Simulation summary

ordered MgSe0.125Te0.875 [Fmm2] was studied in PBEsol, where its calculated smallest direct gap equals 2.224 eV.
Al2Mg2Se3Te2 [P-3m1] was studied in vdW-DF3-opt2, where its lowest optical phonon at the zone centre (negative if imaginary) equals 30.50 cm⁻¹.
Rb2FrI3 [P-3m1] was studied in r2SCAN+rVV10, where its mean Bader basin volume (Fr) equals 47.3 Å³, its mean Bader basin volume (Rb) equals 31.1 Å³ and its mean Bader basin volume (I) equals 64.3 Å³.
Within r2SCAN+rVV10, GeTe2 [Ibam] is found to have a net moment of 0.0 μB per atom.
Within r2SCAN, SnInZr6 [P-6m2] is found to have a reflectance (450 nm) of 52 %, a reflectance (550 nm) of 55 %, a reflectance (633 nm) of 54 % and a reflectance (650 nm) of 54 %.
ZrHf3C2S2 [P3m1] was studied in r2SCAN, where its bulk modulus equals 181 GPa.
Te vacancy in MgSn5Te6 [C2/m] (site 8j at 0.24 0.16 0.24) was studied in r2SCAN+rVV10 with HSE06 band edges, where its unpaired electrons (charge +2) equals 0.00 and its unpaired electrons (charge +1) equals 1.
Within r2SCAN, Cs3AuSi4 [Pmmn] is found to have a shear modulus of 11 GPa and a Young's modulus of 27 GPa.